CaYAuSi₃ in No. 69 by DFT-r2SCAN → nearest-neighbour spacing d(Si–Si) 2.31 Å, dNN(Au–Si) 2.40 Å, dNN(Y–Si) 3.09 Å, dNN(Ca–Au) 3.16 Å
Mo₂CrMn₅B₂ in No. 127 by DFT-r2SCAN → dNN(Mn–B) 2.11 Å, dNN(Cr–Mn) 2.47 Å, dNN(Mo–B) 2.52 Å
ScHf₂Co₉ in No. 166 by DFT-r2SCAN → nearest-neighbour spacing d(Co–Co) 2.39 Å, dNN(Hf–Co) 2.76 Å, dNN(Sc–Co) 2.78 Å
Sr₃LaRhO₆ in No. 167 by DFT-r2SCAN → dNN(Rh–O) 2.10 Å, dNN(La–O) 2.41 Å, dNN(Sr–O) 2.60 Å
BaIr₂Ga₃ in No. 63 by DFT-r2SCAN → dNN(Ir–Ga) 2.50 Å, dNN(Ba–Ga) 3.30 Å
V₃Ni₁₂Ga in No. 123 by DFT-r2SCAN → dNN(V–Ni) 2.44 Å, nearest-neighbour spacing d(Ni–Ni) 2.47 Å, dNN(Ni–Ga) 2.49 Å
EuLuAgTe₃ in No. 63 by r2SCAN+rVV10 → dNN(Ag–Te) 2.75 Å, dNN(Lu–Te) 3.05 Å, dNN(Eu–Te) 3.28 Å
Fe5RuIr6 in Immm by DFT-r2SCAN → dNN(Fe–Ir) 2.60 Å, dNN(Ru–Ir) 2.66 Å
Sr₃As₄ in No. 43 by r2SCAN+rVV10 → nearest-neighbour spacing d(As–As) 2.47 Å, dNN(Sr–As) 3.14 Å
MgAg4Al3 in C2/m by DFT-r2SCAN → dNN(Ag–Al) 2.67 Å, dNN(Mg–Ag) 2.75 Å
FeRh5Ga2 in I4/mmm by DFT-r2SCAN → dNN(Rh–Ga) 2.56 Å, dNN(Fe–Rh) 2.68 Å, nearest-neighbour spacing d(Rh–Rh) 2.68 Å
Rb₂KHg₂F₇ in No. 139 by DFT-r2SCAN → dNN(Hg–F) 2.24 Å, dNN(Rb–F) 2.70 Å, dNN(K–F) 3.11 Å
AuI₂ in No. 12 by r2SCAN+rVV10 → dNN(Au–I) 2.74 Å
NiIrGa in No. 12 by DFT-r2SCAN → dNN(Ir–Ga) 2.54 Å, dNN(Ni–Ga) 2.57 Å, nearest-neighbour spacing d(Ni–Ni) 2.58 Å
Sr2Pd5Ge4 in Cmce by DFT-r2SCAN → dNN(Pd–Ge) 2.48 Å, dNN(Sr–Pd) 3.17 Å
MnTi₂GeO₆ in No. 146 by r2SCAN+U → dNN(Ti–O) 1.86 Å, dNN(Ge–O) 2.00 Å, dNN(Mn–O) 2.12 Å
Y3AlS in Pnma by r2SCAN+rVV10 → dNN(Y–S) 2.67 Å, dNN(Y–Al) 3.16 Å
Fr₂ThSe₃ in No. 12 by r2SCAN+rVV10 → dNN(Th–Se) 2.94 Å, dNN(Fr–Se) 3.44 Å
AgAu₃ in No. 65 by DFT-r2SCAN → nearest-neighbour spacing d(Ag–Ag) 2.90 Å, nearest-neighbour spacing d(Au–Au) 2.90 Å
V₂P in No. 189 by DFT-r2SCAN → dNN(V–P) 2.29 Å
KFePt₃O₈ in No. 8 by DFT-r2SCAN → dNN(Fe–O) 1.94 Å, dNN(Pt–O) 1.97 Å, dNN(K–O) 2.91 Å
Rh5Sn3 in Pbam by DFT-r2SCAN → dNN(Rh–Sn) 2.61 Å
LaAgAu in No. 187 by DFT-r2SCAN → dNN(Ag–Au) 2.75 Å, dNN(La–Au) 3.33 Å
LaOS in No. 139 by DFT-r2SCAN → nearest-neighbour spacing d(S–S) 2.10 Å, dNN(La–O) 2.38 Å
Sr₂BiInTe₅ in No. 36 by r2SCAN+rVV10 → dNN(In–Te) 2.74 Å, dNN(Bi–Te) 2.96 Å, dNN(Sr–Te) 3.38 Å
NH₄AgBr₃ in No. 115 by DFT-r2SCAN → dNN(N–H) 1.03 Å, dNN(Ag–Br) 2.66 Å, dNN(H–Br) 2.68 Å
C₅H₆BrNO₄S in No. 14 by r2SCAN+rVV10 → dNN(C–H) 1.09 Å, dNN(O–N) 1.21 Å, nearest-neighbour spacing d(C–C) 1.33 Å, dNN(O–S) 1.44 Å, dNN(C–Br) 1.86 Å
valentinite (Sb₂O₃) by DFT-r2SCAN → dNN(Sb–O) 1.99 Å
Gd₂Zr₂O₅Se₂ in No. 139 by DFT-r2SCAN → dNN(Zr–O) 1.96 Å, dNN(Gd–O) 2.52 Å, dNN(Gd–Se) 2.98 Å
SrSnOTe in No. 62 by r2SCAN+rVV10 → dNN(Sn–O) 2.02 Å, dNN(Sr–O) 2.44 Å, dNN(Sn–Te) 3.04 Å
Cs₂MnS₂ in No. 72 by r2SCAN+rVV10 → dNN(Mn–S) 2.42 Å, dNN(Cs–S) 3.47 Å
ScNb₅Ru₆ in No. 10 by DFT-r2SCAN → dNN(Nb–Ru) 2.68 Å, dNN(Sc–Ru) 2.68 Å